ZnSeO4 (space group I41/a) was studied in rVV10 (remark: doubtful), where its orientationally averaged effective hole mass (harmonic average) equals 3.043 m_0. orthorhombic CN2OSe2 (space group P2_12_12_1) (at 1 GPa) was studied in rev-vdW-DF2, where its orientationally averaged effective hole mass (harmonic average) equals 3.169 m_0. Within r2SCAN, Pb3CdTe4 (space group R-3m) is found to have an orientationally averaged effective hole mass (harmonic average) of 0.260 m_0. Ge3H12GaN (space group R3m) was studied in vdW-DF2 (remark: doubtful), where its orientationally averaged effective hole mass (harmonic average) equals 2.351 m_0. Within r2SCAN, rhombohedral CsLuSeTe (space group R3m) (remark: doubtful) is found to have an orientationally averaged effective hole mass (harmonic average) of 0.430 m_0. post-aragonite CaCO3 (space group Pmmn) (at 2 GPa) was studied in LDA (remark: doubtful), where its orientationally averaged effective hole mass (harmonic average) equals 1.348 m_0. Within HISS, triclinic C12H24N2S2 (space group P-1) (at 4.5 GPa) (remark: doubtful) is found to have an orientationally averaged effective hole mass (harmonic average) of 3.068 m_0. monoclinic ordered RbTe0.75Se0.25 (space group Pm) was studied in rMS-RPBEl, where its orientationally averaged effective hole mass (harmonic average) equals 0.740 m_0. Within HSE06+D3, triclinic C34H44 (space group P-1) (remark: doubtful) is found to have an orientationally averaged effective hole mass (harmonic average) of 6.714 m_0. rhombohedral InGa5ScN7 (space group R3m) was studied in PBEsol, where its orientationally averaged effective hole mass (harmonic average) equals 0.641 m_0, its G_VRH equals 69.45 GPa, its Young's modulus (Voigt–Reuss–Hill average) equals 183.2 GPa, its elastic stiffness constant C11 equals 297.3 GPa and its elastic stiffness constant C12 equals 112.5 GPa. Within AM05, PbZn4Se5 (space group I-4m2) is found to have an orientationally averaged effective hole mass (harmonic average) of 0.262 m_0. Within MS2, trigonal GaB2P2Sb (space group P3m1) is found to have an orientationally averaged effective hole mass (harmonic average) of 0.263 m_0. Within LDA, tetragonal Zr3Pt4P4 (space group I-42m) is found to have an orientationally averaged effective hole mass (harmonic average) of 0.276 m_0. Within WC, CaCdPH (space group P63mc) is found to have an orientationally averaged effective hole mass (harmonic average) of 0.594 m_0. Within r2SCAN, tetragonal ordered Ba0.8Sr0.2O (space group I4/m) is found to have an orientationally averaged effective hole mass (harmonic average) of 0.998 m_0. Within HSE06+D3, 1T-PtS2 (remark: doubtful) is found to have an orientationally averaged effective hole mass (harmonic average) of 1.196 m_0.